Calculations on VRuAs [F-43m] with GGA-PBEsol yield a lowest optical phonon at the zone centre (negative if imaginary) of 213.8 cm⁻¹, a mean lattice thermal conductivity at 300 K of 28.17 W/(m K) and a mean lattice thermal conductivity at 300 K with a single isotope of each element of 29.04 W/(m K). Calculations on In5Al2As4P3 [R3m] with SevenNet-l3i5 (machine-learned potential) yield a lowest optical phonon at the zone centre (negative if imaginary) of 28.46 cm⁻¹. Calculations on ordered Cu2ZrSe1.5S1.5 [Cm] (-1.5% biaxial strain in the (001) plane) with GGA-PBEsol yield a lowest optical phonon at the zone centre (negative if imaginary) of 45.39 cm⁻¹. With r²SCAN, we obtain for rhombohedral tricalcium silicate (-3.6% biaxial strain in the (10-10) plane) a lowest optical phonon at the zone centre (negative if imaginary) of 12.53 cm⁻¹. With LDA, we obtain for CBrN [I4mm] a lowest optical phonon at the zone centre (negative if imaginary) of 139.2 cm⁻¹. Calculations on RbScGeCl6 [P312] (-2.25% biaxial strain in the (10-10) plane) with HSE06 yield a lowest optical phonon at the zone centre (negative if imaginary) of 15.97 cm⁻¹. With GGA-PBEsol, we obtain for Ta2Nb3VC6 [P3m1] a lowest optical phonon at the zone centre (negative if imaginary) of 88.72 cm⁻¹. Calculations on ScMo5 [C2/m] (+1.5% biaxial strain in the (001) plane) with SevenNet-0 (machine-learned potential) yield a lowest optical phonon at the zone centre (negative if imaginary) of 48.17 cm⁻¹. With r²SCAN, we obtain for TaPSe [Immm] a lowest optical phonon at the zone centre (negative if imaginary) of 108.6 cm⁻¹. With PET-OMAD-S (machine-learned potential), we obtain for TlCdBiCl6 [P312] a lowest optical phonon at the zone centre (negative if imaginary) of 24.52 cm⁻¹. Calculations on Mg2Cd2S3Se [P3m1] with PET-OMat-S (machine-learned potential) yield a lowest optical phonon at the zone centre (negative if imaginary) of 33.62 cm⁻¹. With r²SCAN, we obtain for SbNbO4 [Cmc21] (-1.6% biaxial strain in the (001) plane) a lowest optical phonon at the zone centre (negative if imaginary) of 70.06 cm⁻¹. With rVV10, we obtain for C28H22O2S4 [P21/c] (at 0.5 GPa) a lowest optical phonon at the zone centre (negative if imaginary) of 17.28 cm⁻¹. With HSEsol, we obtain for CuAgIn4 [P4/mmm] a lowest optical phonon at the zone centre (negative if imaginary) of 71.13 cm⁻¹. With GGA-PBEsol, we obtain for Ca2SnTe3 [Immm] (+2% uniaxial strain along [010], other dimensions held) a lowest optical phonon at the zone centre (negative if imaginary) of 30.01 cm⁻¹. With r²SCAN, we obtain for barium aluminum niobate [Fm-3m] (at 6 GPa) a lowest optical phonon at the zone centre (negative if imaginary) of 147.0 cm⁻¹, a mean electronic relative permittivity of 4.546, a long-wavelength refractive index (mean over directions) of 2.132 and a birefringence (extraordinary less ordinary index) of 0.000. With HSE06, we obtain for Au2ZrP2 [P-3m1] a lowest optical phonon at the zone centre (negative if imaginary) of 53.38 cm⁻¹. With GGA-PBEsol, we obtain for AuRh [P-6m2] a lowest optical phonon at the zone centre (negative if imaginary) of 74.71 cm⁻¹. With PET-MAD-S 1.6 (machine-learned potential), we obtain for InGaAl4Sb6 [P3m1] a lowest optical phonon at the zone centre (negative if imaginary) of 26.60 cm⁻¹, a mean lattice thermal conductivity at 300 K of 15.88 W/(m K), a lattice thermal conductivity across the c axis at 300 K of 19.05 W/(m K), a lattice thermal conductivity along the c axis at 300 K of 9.545 W/(m K) and a mean lattice thermal conductivity at 300 K with a single isotope of each element of 16.16 W/(m K). In experiments on CdS (phase not stated), the thermal conductivity is 0.16 W/(cm K), or 16 W/(m K) (300 K, lattice part). With GGA-PBEsol, we obtain for cadmium sulphide [Pmmn] a lowest optical phonon at the zone centre (negative if imaginary) of 30.21 cm⁻¹, a mean lattice thermal conductivity at 300 K of 3.414 W/(m K) and a mean lattice thermal conductivity at 300 K with a single isotope of each element of 3.457 W/(m K). Calculations on Pt2Pb3 [P-3m1] with GGA-PBEsol yield a lowest optical phonon at the zone centre (negative if imaginary) of 42.33 cm⁻¹. Calculations on CsCd2 [Imma] with LDA yield a lowest optical phonon at the zone centre (negative if imaginary) of 31.48 cm⁻¹. With MACE-MPA-0+D3(BJ) (machine-learned potential), we obtain for arsenic trifluoride [Ama2] (remark: doubtful: it relaxed to a cell whose proportions differ from the given one's by over 8%) a lowest optical phonon at the zone centre (negative if imaginary) of 48.35 cm⁻¹. Calculations on ZrV2O4 [Imma] with GGA-PBEsol yield a lowest optical phonon at the zone centre (negative if imaginary) of -122.4 cm⁻¹.